Simulation summary

With PBEsol, we obtain for AlIn5Ga6O18 (space group No. 1) an energy of formation of -1.80 eV per atom. Calculations on Rb2PrCl5 (space group No. 62) with HSE06 (remark: 4f levels left out) yield a computed band gap of 6.16 eV.